With r2SCAN meta-GGA, we obtain for NiZnSb2 in P-3m1 an unscreened Drude plasma energy of 4.99 eV, a minimum principal-axis bare plasma energy ħω_p,min of 4.51 eV, a position of the lowest plasmon resonance of 15.55 eV, a plasmonic FOM (−Re ε/Im ε) at 633 nm of 0.65, a solar absorptance of an opaque sample of 34 % and a T_vis of a 10 nm film of 23 %.
Calculations on HfTiFeIr in F-43m with r2SCAN meta-GGA yield an unscreened Drude plasma energy of 3.78 eV, a position of the lowest plasmon resonance of 14.52 eV, a solar absorptance of an opaque sample of 43 %, a T_vis of a 10 nm film of 21 % and an average interband contribution to Im(ε) in the 800–2500 nm range of 37.
Calculations on Ta2AlC MAX phase in P63/mmc with r2SCAN meta-GGA yield an unscreened Drude plasma energy of 5.00 eV, a minimum principal-axis bare plasma energy ħω_p,min of 2.48 eV, a position of the lowest plasmon resonance of 21.37 eV, a solar absorptance of an opaque sample of 47 %, a T_vis of a 10 nm film of 30 % and a spectral width of the hyperbolic regime of 0.00 eV.
Calculations on Sr2Ag3 in Immm with r2SCAN meta-GGA yield an unscreened Drude plasma energy of 4.35 eV, a minimum principal-axis bare plasma energy ħω_p,min of 3.46 eV, a position of the lowest plasmon resonance of 4.19 eV, a transparency window width above the plasmon energy of 0.00 eV, a plasmonic FOM (−Re ε/Im ε) at 633 nm of 1.2 and a solar absorptance of an opaque sample of 30 %.